DFT (r2SCAN) predicts that OsMn31N32 (Pm-3m) has a shear modulus of 124 GPa and a tensile modulus of 309 GPa.
DFT (r2SCAN) predicts that 4H-barium ruthenate (at a temperature of 600 K) has a lattice thermal conductivity along the a axis of 1.8 W/(m·K), a phonon thermal conductivity along b of 1.8 W/(m·K) and a lattice part of the thermal conductivity along c of 1.5 W/(m·K).
DFT (r2SCAN) predicts that AlNbTiC (P-3m1) has a reflectance (λ = 450 nm) of 46 %, a reflectance (λ = 550 nm) of 42 %, a reflectance (λ = 633 nm) of 48 % and a reflectance (λ = 650 nm) of 49 %.
r2SCAN with HSE06's shift predicts that melt-quenched amorphous In0.14Sb0.1Te0.76 (remark: a learned potential made the glass) has a refractive index at 1550 nm of 4.562.
PET-OMat-S (machine-learned potential) predicts that Al3Rh2Ni (P-3m1) has a lowest zone-center optical phonon frequency (negative if imaginary) of 150.2 cm-1.
DFT (PBEsol) gives TaTi3C2V2 (Pmm2) a DOS within ~0.2 eV of E_F of 0.959 states/eV per atom.
r2SCAN+rVV10 predicts that Hf2BCl2 (R-3m) has an atomic volume of 18.6 Å³ per atom.
r2SCAN+rVV10 predicts that amorphous Zn40Ga30Sn30 oxide (remark: a learned potential made the glass; this method failed its lab check; its conductivities tend to be low) has a κ_AF(100 K) of 0.449 W/(m·K), a κ_AF(150 K) of 0.593 W/(m·K), a κ_AF(200 K) of 0.691 W/(m·K), a κ_AF(250 K) of 0.759 W/(m·K), a κ_AF(400 K) of 0.863 W/(m·K) and a κ_AF(500 K) of 0.895 W/(m·K).